Formula & Symmetry & System & Functional & Result \\
\hline
Ta3W5 & Im-3m & V substituting for Ta, 1 in 12 & MACE-MPA-0 (machine-learned potential) & ΔE$_{sub}$ 0.29 eV \\
orthorhombic BLaPRh$_3$ & #63 & - & r2SCAN & La 5d partial density of states at the Fermi level per eV per La atom 0.28; La 4f partial density of states at the Fermi level per eV per La atom 0.045; Rh 4d partial density of states at the Fermi level per eV per Rh atom 0.32; B 2p partial density of states at the Fermi level per eV per B atom 0.11; P 3p partial density of states at the Fermi level per eV per P atom 0.29 \\